Computed values

Within PET-OMat-S (machine-learned potential), CuIr$_2$Zn [C2/m] is found to have a unit cell volume of 111.0 Å³ and a number of formula units Z of 2.
Hg$_3$MgSSe$_3$ [Pm] was studied in GGA-PBEsol, where its unit cell volume equals 217.8 Å³ and its number of formula units Z equals 1.